When hole transport in SrZn₂WN₄ in I-42m, #121 is calculated with r2SCAN + spin-orbit coupling, the Seebeck coefficient α for a doping density of 1e+18/cm³ at room temperature is 606 μV/K, the Seebeck coefficient α for a doping density of 1e+19/cm³ at room temperature is 409 μV/K, the Seebeck coefficient α for a doping density of 1e+20/cm³ at room temperature is 222 μV/K and the Seebeck coefficient α for a doping density of 1e+21/cm³ at room temperature is 100 μV/K.
We ran r2SCAN on Cu₁₁Au₇Si₂ in P4/mmm, #123 and found that its modulus of elasticity in shear is 31 GPa and its Young's modulus E is 88 GPa.